DFT results

When a complex of Hf at the Si position and a vacancy on the Si sublattice in beta-N₄Si₃ is calculated with HSE06 (remark: the host may rearrange around Hf_Si–v_Si(-2); Hf_Si–v_Si can rearrange into a lower defect; v_Si can rearrange into a lower defect), the binding energy of the complex ((Hf_{Si}-V_{Si})²⁻ from Hf_{Si}⁰ + V_{Si}²⁻, positive means attraction) is 1.54 eV.
When rhombohedral yttrium copper scandium sulfide YCuSc₄S₈ [R3m, rhombohedral] is calculated with r2SCAN, the hull distance is 65 meV per atom, the energy of cohesion is 5.39 eV atom⁻¹ and the ρ is 3.20 g/cm³.
We ran HSE06 on monoclinic nickel manganese oxide NiMn₄O₈ [C2/m, monoclinic] and found that its max. abs. magnetic moment per Mn atom (within atomic spheres) is 3.97 μB and its max. abs. magnetic moment per Ni atom (within atomic spheres) is 1.46 μB.
When Li4NiHgSn2 [P-4m2] is calculated with r2SCAN, the nearest-neighbour Li–Sn distance is 2.65 Å, the nearest-neighbour Ni–Sn distance is 2.65 Å, the distance between nearest lithium atoms is 2.71 Å and the nearest-neighbour Li–Hg distance is 2.86 Å.
When tetragonal barium neodymium zinc sulfide BaNd₂ZnS₅ [I4/mcm, tetragonal] is calculated with r2SCAN, the bulk elastic modulus is 67 GPa.
We ran r2SCAN on monoclinic calcium magnesium nitride Ca₂MgN₂ [C2/m, monoclinic] (in the Ca₂MnN₂ lattice) and found that its nearest-neighbor distance averaged over all atoms is 2.103 Å and its mean Mg-site bond distance (CN = 3) is 2.008 Å.
When tetragonal Ti₄MnIr₃ intermetallic [I4/mmm, tetragonal] is calculated with r2SCAN, the electronic density of states N(EF) with SO coupling is 0.71 per eV per atom and the atomisation energy per atom including spin-orbit effects is 5.90 eV atom⁻¹.
We ran r2SCAN on orthorhombic sodium rhodium platinum silicide NaRhPtSi [Cmcm, orthorhombic] and found that its mean atomic volume is 17.6 Å³ per atom.
We ran r2SCAN on monoclinic Au₅Al intermetallic [C2/m, monoclinic] and found that its mean atomic volume is 17.1 Å³ per atom.
When Mg2ZnMoO6 [R3] is calculated with r2SCAN, the inverse volume compressibility is 78.1 GPa.
When triclinic C₁₆H₈S₄Se₄ [P1̄, triclinic] is calculated with r2SCAN+rVV10, the electron band mass is 2.40 m_0.
We ran r2SCAN on hexagonal lanthanum palladium tin phosphide La₂Pd₂SnP [P6̄m2, hexagonal] and found that its modulus of rigidity is 30.9 GPa, its modulus of elasticity in tension is 83.0 GPa, its Poisson's ratio (μ) is 0.34, its ρ is 7.46 g/cm³, its inverse volume compressibility is 84.5 GPa and its Ranganathan–Ostoja-Starzewski anisotropy index is 0.22.
We ran RPBE on the (001) face of tetragonal MnCo₄Ga₅ intermetallic [P4/mmm, tetragonal] (remark: relaxed again to a c axis 7% longer than its try's) and found that its energy of carbon adsorption with the revised Perdew–Burke–Ernzerhof (RPBE) functional is 1.40 eV.
We ran r2SCAN on monoclinic lanthanum yttrium oxide La₁₁Y₅O₂₄ [C2, monoclinic] and found that its dimensionless Fröhlich coupling strength for electrons is 2.24, its electron polaron stabilization energy is 153 meV, its polaron-renormalized electron effective mass is 1.0 m_0, its Fröhlich electron-phonon coupling parameter for holes is 3.61, its binding energy E_pol of a hole polaron is 252 meV and its m_pol (holes) is 3.9 m_0.
When cubic palladium selenide PdSe₂ [Pa3̄, cubic] is calculated with PBEsol, the G_Hill is 24.56 GPa, the Hill Young's modulus EH is 68.01 GPa, the second-order elastic constant C11 is 127.0 GPa, the second-order elastic constant C12 is 83.97 GPa, the second-order elastic constant C44 is 26.84 GPa and the Hill-averaged Poisson ratio is 0.385.
We ran r2SCAN with HSE06 band edges on the a-SiO₂–Pt₃V interface (remark: a learned potential made the glass; doubtful) and found that its hole barrier height is 4.372 eV.
When CoNi2Cu [Pmmm] is calculated with r2SCAN, the lightness (L*) is 85, the redness (a*) is 3, the CIE 1976 b* coordinate is 3 and the C* is 4.
When the (011) surface of UH12C8O6 [P-1] (ending in H over C and 2 H) is calculated with r2SCAN+rVV10, the displacement of surface hydrogen atoms away from the middle of the slab is 0.00 Å.
When triclinic HfAu₄Zn intermetallic [P1̄, triclinic] is calculated with r2SCAN, the mean atomic volume is 17.5 Å³ per atom.
We ran r2SCAN+rVV10 on amorphous Al45Mg29Hf14Si12 oxide (remark: a learned potential made the glass) and found that its mass density is 4.163 g/cm³, its modulus of elasticity in tension is 132.267 GPa, its mean coordination of the cations is 4.780, its mean bond length is 1.905 Å and its formation energy per atom (E_form) is -3.205 eV atom⁻¹.
When trigonal mercury tin selenide HgSnSe [P3m1, trigonal] is calculated with HSE06+SOC, the thermopower of the undoped material at 300 K assuming DOS-proportional scattering is -5 uV/K, the thermopower of the undoped material at 600 K assuming DOS-proportional scattering is -6 uV/K and the thermopower of the undoped material at 900 K assuming DOS-proportional scattering is -2 uV/K.
When orthorhombic tungsten aluminum boride WAlB [Cmcm, orthorhombic] is calculated with r2SCAN+SOC, the mean density of states in a window of roughly ±0.2 eV centred on EF is 0.197 states/eV per atom.
When cubic CrMn₂Pd intermetallic [Fm3̄m, cubic] is calculated with PBEsol+DMFT, the maximum long-time d-shell magnetic moment in the paramagnetic phase is 4.281 μB and the highest instantaneous on-site magnetic moment of the d electrons is 4.378 μB.
We ran r2SCAN on orthorhombic vanadium iron silicide V₅Fe₅Si₆ [Amm2, orthorhombic] and found that its electron occupation of the 3d subshell per vanadium atom is 4.0, its V 3d-band center vs. EF (occupied states) is -1.94 eV, its electron occupation of the 3d subshell per iron atom is 6.9, its Fe 3d-band center vs. EF (occupied states) is -2.80 eV, its electron occupation of the 3p subshell per silicon atom is 3.1 and its Si 3p-band center vs. EF (occupied states) is -4.50 eV.
When Cs2NpSe2Br2 [I4/mmm] is calculated with r2SCAN+rVV10 shifted to the HSE06 gap, the static refractive index n(0) is 2.19, the high-frequency dielectric constant is 4.80, the refractive index n (λ = 589 nm) is 2.13, the zero-frequency electronic birefringence Δn(0) is 0.415, the birefringence Δn at 589 nm is 0.355 and the direct optical absorption onset E_onset at 1 μm⁻¹ is 1.24 eV.
We ran MACE-MPA-0 (machine-learned potential) on Pd7Cd [Fm-3m] (+2.4% uniaxial strain along [110]) and found that its minimum optical phonon frequency ω_min at the Γ point (imaginary modes negative) is 76.32 cm^-1.
We ran r2SCAN+U+rVV10 on orthorhombic thallium manganese bromide TlMnBr₃ [Pnma, orthorhombic] and found that its average atomic basin volume of thallium from Bader analysis is 29.6 Å3, its average atomic basin volume of manganese from Bader analysis is 12.3 Å3 and its average atomic basin volume of bromine from Bader analysis is 33.2 Å3.
We ran r2SCAN on Hf2TiN [Immm] and found that its mean atomic volume is 16.2 Å³ per atom.
We ran r2SCAN+SOC on mobile electrons in plumboselite (O₅Pb₃Se) and found that its absolute Seebeck coefficient S(T = 300 K) at doping level N = 1e+18 cm⁻³ is -436 uV/K, its absolute Seebeck coefficient S(T = 300 K) at doping level N = 1e+19 cm⁻³ is -248 uV/K, its absolute Seebeck coefficient S(T = 300 K) at doping level N = 1e+20 cm⁻³ is -125 uV/K and its absolute Seebeck coefficient S(T = 300 K) at doping level N = 1e+21 cm⁻³ is -69 uV/K.
When La8FeIn2 [C2/m] is calculated with r2SCAN, the E_form is -0.22 eV atom⁻¹.
When the Cu 2p3/2 core level of CuMnO2 [C2/m] is calculated with r2SCAN+U, the VBM-referenced binding energy (BE) is 935.26 eV.
We ran r2SCAN+rVV10 on monoclinic thallium promethium terbium selenide Tl₂PmTbSe₄ [P2/m, monoclinic] and found that its mh* (⊥ ab plane) is 0.17 m_0, its mh* along b is 0.41 m_0 and its hole mass along the a-axis is 0.41 m_0.